We ran r2SCAN meta-GGA on Y₃Rh₄Si₄ (Immm, orthorhombic) and found that its mean Bader basin volume (Y) is 14.9 Å³, its mean Bader basin volume (Rh) is 21.8 Å³ and its mean Bader basin volume (Si) is 16.3 Å³.
When Cd₂Sn₂Sb₃P (C2, monoclinic) is calculated with r²SCAN+SOC (remark: The undoped crystal's own electrons and holes change the coefficient by 10 μV/K or more up to 10¹⁸ per cm³ at 300 K, up to 10¹⁹ at 600 K and up to 10²⁰ at 900 K, and the second set's often at heavier doping and lower temperature too. Those values, of which some even have their sign reversed, hang on the gap, and on giving electrons and holes the same relaxation time. r2SCAN usually makes a gap too narrow. HSE06 gives these bands a gap of 0.26 eV), the undoped Seebeck coefficient (best conducting, 300 K) is -70 μV/K, the undoped Seebeck coefficient (best conducting, 600 K) is -57 μV/K, the undoped Seebeck coefficient (best conducting, 900 K) is -55 μV/K, the undoped Seebeck coefficient (second, 600 K) is -75 μV/K and the undoped Seebeck coefficient (second, 900 K) is -89 μV/K.
We ran r²SCAN+rVV10 on Y₂RhBi (P2₁/m, monoclinic) and found that its elastic constant (C11) is 132 GPa, its elastic constant (C12) is 59.8 GPa, its elastic constant (C13) is 39.3 GPa, its elastic constant (C22) is 129 GPa, its elastic constant (C23) is 82.2 GPa and its elastic constant (C33) is 97.7 GPa.
We ran r2SCAN meta-GGA on Lu₅GaS₉ (P-1, triclinic) and found that its elastic constant (C45) is -1.9 GPa, its elastic constant (C46) is 2.0 GPa and its elastic constant (C56) is -0.3 GPa.
We ran r2SCAN meta-GGA on Ba3PdGe2 (Cmcm) (element: Pd) and found that its surface energy of the lowest termination of the easiest face is 0.32 J/m², its work function of the lowest termination of the easiest face is 1.91 eV and its share of Pd in the easiest face as seen from above is 17 %.
When ReVB₂ (Amm2, orthorhombic) is calculated with DFT (PBEsol), the density of states within about 0.2 eV of the Fermi level is 0.498 states/eV per atom, the mean Fermi velocity is 4.781 10⁵ m/s, the shear modulus (Hill average) is 215.3 GPa, the Young's modulus (Hill average) is 533.6 GPa, the Poisson's ratio (Hill average) is 0.239 and the longitudinal speed of sound in a polycrystal is 7.375 km/s.
When Ni3Pt7Cu2 (Fmmm) is calculated with r2SCAN meta-GGA, the site moments (Cu) is 0.04 μB.
When copper incorporated on the iridium sublattice in TiIrCoAl (P4mm, tetragonal) (1-in-8 replacement) is calculated with PET-OMat-S (machine-learned potential), the substitution energy is 1.39 eV.
When Mg₃MoO₆ (C2/m, monoclinic) is calculated with PET-OMAD-S (machine-learned potential), the bulk modulus is 137 GPa.
We ran r2SCAN meta-GGA on MnCoAl₂ (P4/mmm, tetragonal) and found that its quadrupole coupling size (Co) is 11.7 MHz, its highest NQR line (Co) is 2.50 MHz, its field gradient Vzz (Al) is -0.23 ×10²¹ V/m², its field gradient's asymmetry (Al) is 0.00, its quadrupole coupling size (Al) is 0.812 MHz and its highest NQR line (Al) is 0.244 MHz.
We ran HSE06 hybrid DFT on Cu₃CrS₄ (I-42m, tetragonal) and found that its computed band gap is 0.00 eV.
When Ni2GaO4 (Fd-3m) is calculated with r²SCAN+U, the field gradient's asymmetry (O) is 0.00, the quadrupole coupling size (O) is 2.16 MHz and the highest NQR line (O) is 0.648 MHz.
We ran PET-OMat-S (machine-learned potential) on TaVSi (P-62m, hexagonal) and found that its shear modulus (Hill average) is 99.12 GPa, its Young's modulus (Hill average) is 254.2 GPa, its elastic constant C11 is 329.4 GPa, its elastic constant C12 is 111.7 GPa, its elastic constant C13 is 159.1 GPa and its elastic constant C33 is 240.7 GPa.
We ran HSE06 hybrid DFT on Zn₂GaV₃O₁₁ (P-1, triclinic) and found that its computed band gap is 4.15 eV.
We ran r2SCAN meta-GGA on MgRhSb (F-43m) and found that its wavelength (dip in reflectance) is 620 nm and its reflectance (dip in reflectance) is 44 %.
When a film of t-HfO₂(001) on tetragonal BaTiO₃(100) is calculated with r²SCAN+rVV10 with HSE06 band edges, the valence offset (film less substrate) is -0.94 eV and the conduction offset (film less substrate) is 2.08 eV.
When CrFeRhGe (F-43m, cubic) is calculated with MACE-MPA-0 (machine-learned potential) (remark: doubtful: the cell is unstable against strain in DFT), the shear modulus (Hill average) is 26.36 GPa, the Young's modulus (Hill average) is 75.18 GPa, the elastic constant C11 is 172.1 GPa, the elastic constant C12 is 167.9 GPa, the elastic constant C44 is 77.98 GPa and the Poisson's ratio (Hill average) is 0.426.
When Ba₅SrSe₂Te₄ (C2/m, monoclinic) is calculated with r2SCAN meta-GGA, the static permittivity is 13.3.
When a missing gallium atom in ordered Ga₀.₂₅Al₀.₇₅N (Pmn2₁, orthorhombic) (Δμ at the growth limit of lowest defect ΔHf) is calculated with r²SCAN with HSE06 band edges, the formation energy with Fermi level in mid gap is 6.56 eV.
When ZnMoN₂ (P6₃/mmc, hexagonal) (+1.5% (10-10) biaxial strain, out-of-plane dimension fixed) is calculated with PET-MAD-S 1.6+D3(BJ) (machine-learned potential), the energy relative to the unstrained cell is 8.627 meV/atom and the mean in-plane stress, positive in tension is 9.353 GPa.
We ran MACE-MPA-0 (machine-learned potential) on In₄N₂AsSb (P3m1, trigonal) and found that its energy of formation is 0.18 eV/atom.
We ran TM on a (110) film of Ta4VMo (about 9 Å thick, with Cr for the outermost V) and found that its work function is 4.71 eV.
When Ta2AgPdAl2 (C2/m) is calculated with EAM (force field) (remark: doubtful: it relaxed to a cell whose proportions differ from the given one's by over 8%), the lowest optical phonon at the zone centre (negative if imaginary) is -68.92 cm⁻¹.
When SrCoIn₄ (Cmcm, orthorhombic) is calculated with r2SCAN meta-GGA, the mean Bader charge (Sr) is 1.33 e, the mean Bader charge (Co) is -0.45 e and the mean Bader charge (In) is -0.22 e.
We ran r²SCAN+U shifted to the HSE06 gap on Ba3ScMo2O9 (Cm) and found that its refractive index at long wavelengths is 2.51, its electronic permittivity is 6.32, its refractive index at 589 nm is 1.45, its birefringence at long wavelengths is 0.096, its birefringence at 589 nm is 0.755 and its onset of direct absorption at 1 per μm is 1.71 eV.
When YGaTe (P-3m1, trigonal) is calculated with r2SCAN meta-GGA, the bulk modulus is 25 GPa.
When Fe₈O₉ (P-1, triclinic) is calculated with r²SCAN+U, the bulk modulus is 157 GPa.
We ran r2SCAN meta-GGA on NbNi₆Ga (P-6m2, hexagonal) and found that its states at the Fermi level is 0.44 per eV per atom.
We ran r²SCAN+rVV10 on C14H8O4 (P21/c) and found that its energy above hull is 218 meV/atom, its cohesive energy is 5.58 eV/atom and its density is 1.68 g/cm³.
When lanthanum incorporated on the titanium sublattice in MoSi2-type Ti₂Pd (1-in-18 replacement) is calculated with r²SCAN+SOC, the density of states within about 0.4 eV of the Fermi level is 0.765 states/eV per atom.
When BaInSn (Imm2) is calculated with r2SCAN meta-GGA, the absorption of a small sphere in water (400 to 700 nm) is 14 μm²/μm³ and the absorption of a small sphere in water (700 to 1350 nm) is 4.3 μm²/μm³.
We ran r²SCAN+rVV10 on RbPuTeCl₂ (Cmcm, orthorhombic) and found that its net moment is 1.00 μB/atom.